DFT results

We ran r2SCAN+rVV10 on C20H12CuN2O4 [C2/c] and found that its elastic constant C$_{11}$ is 58.2 GPa, its elastic constant C$_{12}$ is 44.5 GPa, its elastic constant C$_{13}$ is 9.4 GPa, its elastic constant C$_{22}$ is 37.1 GPa, its elastic constant C$_{23}$ is 11.4 GPa and its elastic constant C$_{33}$ is 28.6 GPa. We ran r2SCAN+rVV10 on K$_{4}$(CO$_{3}$)$_{2}$·3H$_{2}$O [C2/c] and found that its elastic constant C$_{44}$ is 14.4 GPa, its elastic constant C$_{55}$ is 17.9 GPa, its elastic constant C$_{66}$ is 12.7 GPa, its elastic constant C$_{15}$ is -2.6 GPa, its elastic constant C$_{25}$ is 4.8 GPa and its elastic constant C$_{35}$ is 0.9 GPa. When TmCo2B2C [#139] is calculated with r2SCAN, the elastic constant C$_{11}$ is 313 GPa, the elastic constant C$_{12}$ is 156 GPa, the elastic constant C$_{13}$ is 131 GPa, the elastic constant C$_{33}$ is 283 GPa, the elastic constant C$_{44}$ is 68.8 GPa and the elastic constant C$_{66}$ is 160 GPa. We ran r2SCAN on CaGe2 [P-3m1] and found that its elastic constant C$_{11}$ is 118 GPa, its elastic constant C$_{12}$ is 29.6 GPa, its elastic constant C$_{13}$ is 28.3 GPa, its elastic constant C$_{33}$ is 106 GPa, its elastic constant C$_{44}$ is 42.5 GPa and its elastic constant C$_{14}$ is -7.2 GPa.